When Al5As3Se3 [Pmm2] (under an applied pressure of 1.5 GPa) is calculated with SCAN+rVV10, the computed smallest direct gap is 1.538 eV.
We ran r2SCAN + spin-orbit coupling on Al2CeBa3O8 [P-3m1] and found that its SOC-corrected r2SCAN band gap is 1.65 eV.
We ran r²SCAN on Al5InSr2Ba3 [P-6m2] and found that its electric field gradient (EFG) Vzz at strontium nuclei is -3.02 ×10²¹ V/m², its ηQ(Sr) is 0.00, its abs(CQ) for Sr is 22.3 MHz and its highest zero-field quadrupole resonance frequency of the Sr nuclei is 3.72 MHz.
We ran r²SCAN on CaCuZn [Pmma] and found that its maximum ρλ over the transport axes is 13.0 ×10⁻¹⁶ Ω m².
When CaNi2O5 [Pmmn] is calculated with r2SCAN+U, the first-neighbor distance r(O–O) is 1.47 Å, the first-neighbor distance r(Ni–O) is 1.81 Å and the first-neighbor distance r(Ca–O) is 2.30 Å.
We ran DD-r2SCANH on C3H3BrO2 [Cmc2_1] (under an applied pressure of 2 GPa) and found that its computed smallest direct gap is 5.447 eV and its median photon energy hν for optical transitions is 12.05 eV.
We ran r²SCAN on Ca3InP3 [Pnma] and found that its rms displacement of Ca along the a axis at 298 K is 0.102 Å, its root-mean-square displacement of calcium atoms along b at 298 K is 0.099 Å, its rms displacement of Ca along c at 298 K is 0.108 Å, its rms displacement of In along the a axis at 298 K is 0.097 Å, its root-mean-square displacement of indium atoms along b at 298 K is 0.087 Å and its rms displacement of In along c at 298 K is 0.094 Å.
When rhodium diantimonide [Pnnm] is calculated with r²SCAN, the first-neighbor distance r(Rh–Sb) is 2.64 Å.
When Al2MnSi (10-12) [P6_3/mmc] is calculated with r²SCAN, the γ_surf is 1.50 J/m^2.
We ran GGA-PBEsol on NiZnSc4Mg4 [Cmmm] and found that its minimum optical phonon frequency ω_min at the Γ point (imaginary modes negative) is -42.34 cm^-1.
We ran r²SCAN on CoPtGa2 [P4/mmm] and found that its ωp is 6.14 eV, its √⟨v_F²⟩ is 7.75 ×10⁵ m/s, its ρ·λ is 10.5 ×10⁻¹⁶ Ω m², its minimum unscreened plasma frequency is 5.53 eV, its max. plasma freq. is 6.42 eV and its resistivity scaling figure of merit ρλ for the best axis is 9.55 ×10⁻¹⁶ Ω m².
When Gd3SbO3 [C2/m] is calculated with r2SCAN and PBEsol, the maximum polar-mode LO frequency ωLO is 542 cm^-1.
We ran r2SCAN+rVV10 on C15H17NO4 [P-1] and found that its number of 2p electrons per nitrogen atom in filled states is 3.9 and its band center ε_2p − E_VBM of occupied N states is -8.01 eV.
We ran r2SCAN+rVV10 on trigonal MgCl2(0001) deposited on rhombohedral KBiS2(10-11) and found that its work of separation is 0.140 J/m^2, its shortest interatomic distance across the interface is 3.36 Å and its interfacial dipole is -0.106 eV.
We ran r²SCAN on AlBeY2BO7 [P2_1] and found that its average atomic basin volume of yttrium from Bader analysis is 12.3 Å^3, its average atomic basin volume of beryllium from Bader analysis is 1.3 Å^3, its average atomic basin volume of aluminum from Bader analysis is 3.4 Å^3, its average atomic basin volume of boron from Bader analysis is 1.2 Å^3 and its average atomic basin volume of oxygen from Bader analysis is 13.6 Å^3.
We ran r2SCAN+U on KTl2NpF8 [I-4m2] and found that its energy above the convex hull is 78 meV per atom and its ρ is 6.33 g cm⁻³.
When InCa2N [R-3m] is calculated with r²SCAN, the R(450 nm) is 44 %, the R(550 nm) is 55 %, the R(633 nm) is 61 % and the R(650 nm) is 61 %.
When TiCu2Te3 [C2/m] is calculated with r²SCAN, the colour parameter L* is 71, the a* value is 0.00, the yellowness (b*) is 1 and the CIELAB chroma C* is 1.
We ran HSE on HfSiTe4 [Cmc2_1] and found that its computed bandgap energy is 0.85 eV.
We ran r²SCAN on IrFe7 [Im-3m] and found that its unscreened plasma energy of the conduction electrons is 5.11 eV, its lowest plasmon energy is 16.06 eV, its −ε1/ε2 at 633 nm is 0.06, its solar absorptivity of the opaque material is 38 %, its luminous transmittance T_lum for a 10 nm thin film is 22 % and its mean imaginary dielectric constant ε₂ due to interband transitions at wavelengths of 800 to 2500 nm is 36.
When Cu3Na4CsF12 [Im-3] is calculated with r²SCAN, the DOS(EF) is 0.76 per eV per atom.
When Ti11Co4Pt9 [P2/m] is calculated with r²SCAN, the average net Bader charge per Ti atom is 1.46 e, the average net Bader charge per Co atom is -0.92 e and the average net Bader charge per Pt atom is -1.38 e.
We ran r2SCAN+U on monoclinic strontium cobalt tungstate and found that its mean Co spin magnetic moment including the spin polarization it induces is 3 Bohr magnetons.
When V2Cu2BaO8 [I-42d] is calculated with r²SCAN, the shear modulus of elasticity is 38.9 GPa, the Young's modulus E is 97.7 GPa, the Poisson coefficient is 0.25, the ρ is 4.93 g cm⁻³, the modulus of hydrostatic compression is 65.0 GPa and the elastic anisotropy index Aᵁ is 0.29.